DFT results

Q: What does derived from AMSET without the carriers' screening of phonons (r2SCAN's bands fitted to HSE06's, with spin-orbit coupling), and from the phonons' Boltzmann equation (r2SCAN) give for rhombohedral InZnPS (R3m)?
A: The peak figure of merit with electrons at 600 K for the lattice scaled from 300 K is 0.0483.